antiperovskite Ca3SnO (space group Pm-3m) by HSE -> calculated Eg 0.38 eV
triclinic Ag1 In1 O5 Zn3 (space group P1, #1) by r2SCAN0 -> calculated Eg 2.43 eV
NbGa (space group Cmcm), -1% biaxial strain in the (010) plane by HSE -> calculated Eg 0.00 eV
anatase titanium dioxide, under uniaxial strain of +0.5% in the [110] direction by HSE -> calculated Eg 3.62 eV; vs lab value: unstrained TiO2 (anatase, I41/amd): band gap = 3.2 eV